Simulation summary

Task: estimate the r2SCAN meta-GGA result for Se3 Tb2 (space group Pnma, #62).
Answer: volume of the conventional unit cell 494.6 Å³, number of atoms in the cell 20 and volume per atom 24.73 Å³

Task: estimate the r2SCAN+U result for Ac1 Np1 O6 Ti1 (space group P312, #149).
Answer: volume of the conventional unit cell (Z = 1) 137.4 Å³

Q: What does PBE+D3(BJ) give for I-AuBr?
A: The volume of the conventional unit cell is 447.0 Å³ and the number of atoms in the cell is 16.

Task: estimate the optB88-vdW result for Cs2NaBiCl6 (space group Fm-3m).
Answer: volume of the conventional unit cell (40 atoms) 1270 Å³ and volume per atom 31.75 Å³

Q: What does DFT-LDA give for hexagonal TbInO3 (space group P63cm, #185)?
A: The volume of the conventional unit cell is 408.3 Å³ and the number of atoms in the cell is 30.

Task: estimate the r2SCAN+rVV10 result for C26H18Cl2N2Pd (space group P-1, #2).
Answer: volume of the conventional unit cell 534.1 Å³ and number of atoms in the cell 49

Q: What does DFT-LDA give for F6 Mg1 W1 (space group Fm-3m, #225)?
A: The volume of the conventional unit cell is 467.0 Å³ and the number of formula units Z is 4.

Task: estimate the r2SCAN meta-GGA result for PdH (space group P3m1).
Answer: volume of the conventional unit cell 36.32 Å³ and number of formula units Z 2

Task: estimate the r2SCAN meta-GGA result for Hf1 O3 Zr1 (space group C2/m, #12).
Answer: volume of the conventional unit cell (Z = 4) 259.7 Å³ and volume per atom 12.98 Å³

Task: estimate the PET-OMAD-S (machine-learned potential) result for Sb2 Ti6 Zn1 (space group P-62m, #189).
Answer: volume of the conventional unit cell 157.2 Å³ and number of formula units Z 1

Task: estimate the r2SCAN meta-GGA result for Cd1 Mg4 S2 Se3 (space group R3m, #160).
Answer: volume of the conventional unit cell (hexagonal axes) 760.0 Å³, number of atoms in the cell 30 and volume per atom 25.33 Å³

Task: estimate the AM05 result for Cs3Nb2AsSe11 (space group Cc).
Answer: volume of the conventional unit cell (68 atoms) 2241 Å³

Task: estimate the HISS result for Al3 As3 Ga1 Sb1 (space group Amm2, #38).
Answer: volume of the conventional unit cell (16 atoms) 386.4 Å³ and volume per atom 24.15 Å³

Q: What does HISS give for Cu2CaGeS2Te2 (space group Fmm2)?
A: The volume of the conventional unit cell (32 atoms) is 781.9 Å³.

Task: estimate the DFT (PBEsol) result for Co4 Ir1 Nb1 (space group F-43m, #216).
Answer: volume of the conventional unit cell 286.7 Å³, number of atoms in the cell 24 and volume per atom 11.94 Å³

Q: What does r2SCAN+rVV10 give for Ag2 Au1 I3 (space group Cmc21, #36)?
A: The volume of the conventional unit cell is 775.2 Å³ and the number of atoms in the cell is 24.

Task: estimate the HSE06 hybrid DFT result for Cd2Ge2PSbAs2 (space group C2).
Answer: volume of the conventional unit cell 415.8 Å³ and number of formula units Z 2

Q: What does DFT (PBEsol) give for Ge2 Lu1 O7 Sc1 (space group C2, #5)?
A: The volume of the conventional unit cell is 283.2 Å³, the number of formula units Z is 2 and the volume per atom is 12.87 Å³.

Q: What does r2SCAN meta-GGA give for L12 Mn3Ir (space group Pm-3m)?
A: The volume of the conventional unit cell (Z = 1) is 55.76 Å³ and the volume per atom is 13.94 Å³.

Q: What does DFT (PBEsol) give for InC3O6H3 (space group R3m, #160)?
A: The volume of the conventional unit cell (hexagonal axes) is 346.5 Å³, the number of formula units Z is 3 and the volume per atom is 8.884 Å³.

Task: estimate the r2SCAN meta-GGA result for Bi1 O4 Ta1 (space group Cm, #8).
Answer: volume of the conventional unit cell 183.3 Å³ and number of atoms in the cell 12

Task: estimate the SevenNet-l3i5 (machine-learned potential) result for Co1 Mn1 Nb1 Tl1 (space group F-43m, #216) (remark: not the ground state).
Answer: volume of the conventional unit cell (16 atoms) 241.6 Å³

Q: What does r2SCAN meta-GGA give for B2 Ta2 Tc1 (space group Pmmn, #59)?
A: The volume of the conventional unit cell is 237.0 Å³ and the number of formula units Z is 4.

Task: estimate the r2SCAN+U result for WSi2O6 (space group I-42m).
Answer: volume of the conventional unit cell (36 atoms) 803.5 Å³